Simulation summary

AgLa$_{3}$O (Cmcm) by DFT-r2SCAN => unit-cell volume (Z = 4) 515.4 Å³
Ni$_{2}$MnPt$_{6}$Fe$_{3}$ (C2/m) by HSE12s (remark: not the ground state) => unit cell volume 352.1 Å³, number of formula units Z 2
Al$_{5}$GaP$_{6}$ (Pmm2) by DFT-r2SCAN => conventional cell volume 245.4 Å³, number of formula units Z 1, volume per atom 20.45 Å³
Zn$_{3}$CdS$_{3}$Te (P3m1) by DFT-PBEsol => unit cell volume (8 atoms) 181.6 Å³
Y2O3 (I-42d) by DFT-r2SCAN => volume of the unit cell 304.0 Å³, number of atoms in the cell 20
Tl$_{2}$CaCl$_{4}$ (C2/m) by DFT-PBEsol => unit-cell volume (14 atoms) 408.1 Å³
WTeSe (C2/m) by PET-MAD-S 1.6+D3(BJ) (machine-learned potential) => cell volume V (Z = 8) 557.0 Å³
Suzuki phase MnNa$_{6}$Cl$_{8}$ by DFT-PBEsol => unit cell volume (60 atoms) 1385 Å³, volume per atom 23.08 Å³
IrCs$_{4}$O$_{4}$ (C2/m) by SevenNet-0 (machine-learned potential) => unit cell volume 476.4 Å³, number of formula units Z 2
Ba$_{2}$CN$_{2}$Br$_{2}$ (C2/m) by rev-vdW-DF2 => cell volume V 368.6 Å³, number of formula units Z 2, volume per atom 26.33 Å³
K2Na2SeTe (P4mm) by DFT-PBEsol => cell volume (6 atoms) 187.3 Å³
KBC$_{7}$ (P6/mmm) by DFT-r2SCAN => unit-cell volume (18 atoms) 237.4 Å³
Rh$_{2}$TiMg (Fm-3m) by DFT-r2SCAN => unit cell volume (Z = 4) 231.7 Å³
Zn$_{2}$Mg$_{2}$RbAs$_{3}$ (P-4m2) by DFT-r2SCAN => unit cell volume 192.1 Å³, number of formula units Z 1
thortveitite-type yttrium disilicate by DFT-r2SCAN => unit cell volume (Z = 2) 287.0 Å³
ZnZr$_{3}$O (Cmcm) by DFT-r2SCAN => cell volume 338.8 Å³, number of atoms in the cell 20
Pb$_{2}$BaTe$_{3}$ (P-3m1) by rVV10+SOC => conventional cell volume (Z = 1) 231.3 Å³, volume per atom 38.55 Å³
akimotoite (magnesium metasilicate) by DFT-HSE06 => conventional cell volume (hexagonal axes, Z = 6) 262.2 Å³
Sr$_{2}$SiS$_{4}$ (P2$_{1}$/m) by r2SCAN+rVV10 => unit cell volume (Z = 2) 337.7 Å³, volume per atom 24.12 Å³
Sn$_{6}$Cu$_{4}$AuCo (C2/m) by DFT-r2SCAN => cell volume (Z = 2) 452.8 Å³
SrBa$_{2}$S$_{3}$ (P-3m1) by MS0 => conventional cell volume 188.1 Å³, number of atoms in the cell 6, volume per atom 31.35 Å³
SbAlPAs (P3m1) by DFT-PBEsol => unit cell volume 313.6 Å³, number of atoms in the cell 12, volume per atom 26.14 Å³
Cd$_{5}$Ag (I4/mcm) by HSEsol => unit cell volume (Z = 4) 511.4 Å³
Ga$_{2}$Ru$_{2}$Ge (P-3m1) by DFT-r2SCAN => conventional cell volume 77.60 Å³, number of formula units Z 1
MgCs$_{2}$Ge$_{3}$Se$_{8}$ (P2$_{1}$2$_{1}$2$_{1}$) by r2SCAN0 => unit cell volume (Z = 4) 1825 Å³
Ga$_{4}$NPAs$_{2}$ (Amm2) by DFT-r2SCAN => unit cell volume (16 atoms) 303.6 Å³
Nb$_{3}$HfO$_{8}$ (Pmmm) by DFT-PBE => unit-cell volume 147.2 Å³, number of formula units Z 1
In$_{2}$Cd$_{2}$Li$_{2}$Te$_{5}$Se (P1) by MACE-MPA-0 (machine-learned potential) => volume of the conventional unit cell 399.8 Å³, number of formula units Z 1
Li2InGaS4 (I-4) by SevenNet-0 (machine-learned potential) => cell volume (16 atoms) 350.7 Å³
C$_{6}$F$_{6}$ (P2$_{1}$/c) by DFT (LDA) => unit cell volume (24 atoms) 262.0 Å³, volume per atom 10.91 Å³
PtZrSb$_{2}$Br$_{2}$ (Pm) by rVV10 => cell volume (Z = 1) 163.4 Å³, volume per atom 27.23 Å³
CuCeNaCl$_{6}$ (C2/c) by r2SCAN+rVV10 => volume of the unit cell 911.9 Å³, number of atoms in the cell 36